Calculated properties

[DFT (r2SCAN)] La2NiPd4Ga3 (P-4m2, #115): Fermi-level density of states = 0.68 per eV per atom
[DFT (r2SCAN)] Co2Pd (Fd-3m, #227): Fermi-level density of states = 0.69 per eV per atom